- Hg₄La₃Ge (space group I4/mcm): r²SCAN atomic volume 27.7 Å^3/atom
- zinc-blende GaP (space group F-43m): HSE06 calculated minimum direct energy gap 2.873 eV [expt.: smallest direct gap 2.78 eV (zincblende, 300 K)]